* BaSrZrSnO6 (F-43m): PBEsol unit cell volume (40 atoms) 561.3 Å³
* ZrSnS4 (P21): r2SCAN+D3(BJ)-ATM unit cell volume 260.6 Å³, number of formula units Z 2
* Zn2AsBr (R3m): LDA volume of the unit cell (hexagonal axes) 284.0 Å³, number of formula units Z 3
* SrTe2 (C2/c): PET-MAD-S 1.6 (machine-learned potential) cell volume 439.7 Å³, number of atoms in the cell 12
* Ga4AlNP4 (R3m): PBEsol unit cell volume (hexagonal axes, Z = 3) 543.2 Å³, volume per atom 18.11 Å³
* Sc2GaN3 (I4/mmm): PBEsol volume of the conventional unit cell 128.0 Å³, number of formula units Z 2
* GdCo2B2 (I4/mmm): r2SCAN unit cell volume 120.0 Å³, number of formula units Z 2
* NiFeSe4 (P21/c): r2SCAN+rVV10 unit cell volume 202.7 Å³, number of formula units Z 2
* ordered Na0.5Li1.5BeTe2 (Cm): PET-MAD-S 1.6 (machine-learned potential) conventional cell volume (20 atoms) 464.4 Å³, volume per atom 23.22 Å³
* Mg3HfIr8 (P3m1): PBEsol cell volume 193.1 Å³, number of atoms in the cell 12
* Ti10PbSi (C2/m): r2SCAN unit cell volume 412.2 Å³, number of atoms in the cell 24
* TiSiGe (Fdd2): PBEsol volume of the conventional unit cell 352.0 Å³, number of formula units Z 8, volume per atom 14.67 Å³
* Na2Sb2HTe2O12F (Imm2): HSEsol unit cell volume (Z = 2) 514.0 Å³, volume per atom 12.85 Å³
* PtNi3Si4 (Pm): PET-OMat-S (machine-learned potential) volume of the unit cell (8 atoms) 103.7 Å³
* Ag2GaBSe3S (P1): r2SCAN unit-cell volume (Z = 1) 168.1 Å³, volume per atom 21.01 Å³
* inverse spinel CuFe2O4 (Imma): r2SCAN+U unit cell volume 297.1 Å³, number of formula units Z 4
* Mg6SeS5 (P-62m): PET-OMat-S+D3(BJ) (machine-learned potential) cell volume (12 atoms) 211.8 Å³
* BaCa5O6 (C2/m): HSE06 unit cell volume (Z = 2) 362.7 Å³
* Ta3GaC (Cmcm): HSE03 volume of the unit cell 292.0 Å³, number of formula units Z 4
* rocksalt YS: r2SCAN volume of the unit cell (Z = 4) 168.7 Å³, volume per atom 21.09 Å³
* Y2CS (P63/mmc): PBEsol volume of the unit cell (Z = 2) 148.8 Å³
* MgSnPbAs2 (Cm): r2SCAN conventional cell volume 257.1 Å³, number of atoms in the cell 10
* VW4C5 (P-6m2): PBEsol unit cell volume (10 atoms) 100.9 Å³, volume per atom 10.09 Å³
* Sr2SiO4 (I4/mmm): SevenNet-l3i5 (machine-learned potential) cell volume (14 atoms) 173.1 Å³